First-principles data

r2SCAN meta-GGA predicts that LiZnNb3O9 (space group P3c1) has a formation energy of -2.66 eV per atom.